Computed values

Calculations on tetragonal ZrGeO₄ (zirconium germanate) [I4₁md] with r2SCAN meta-GGA yield a cell volume (24 atoms) of 266.9 Å³.

Calculations on CaAl2HfO6 [I41/a] with r2SCAN meta-GGA yield a cell volume of 1773 Å³ and a number of formula units Z of 16.

With r2SCAN meta-GGA, we obtain for MnCu3 [Pm-3m] a conventional cell volume (4 atoms) of 49.56 Å³ and a volume per atom of 12.39 Å³.

With r2SCANh, we obtain for tetragonal NaLaS₂ (sodium lanthanum sulfide) [I4₁/amd] a unit-cell volume of 408.2 Å³ and a number of atoms in the cell of 16.

With DFT (PBEsol), we obtain for monoclinic Sn₅Si₃Ge₂ [Cm] a unit cell volume of 548.0 Å³, a number of atoms in the cell of 20 and a volume per atom of 27.40 Å³.

With r2SCAN meta-GGA, we obtain for cubic CuO (cupric oxide) [F-43m] a volume of the conventional unit cell of 89.27 Å³, a number of formula units Z of 4 and a volume per atom of 11.16 Å³.

With DFT (PBEsol), we obtain for Si7C [P-43m] a cell volume of 138.9 Å³ and a number of formula units Z of 1.

Calculations on orthorhombic AuCu₅ [Cmmm] with PET-MAD-S 1.6 (machine-learned potential) yield a unit cell volume of 151.2 Å³ and a number of atoms in the cell of 12.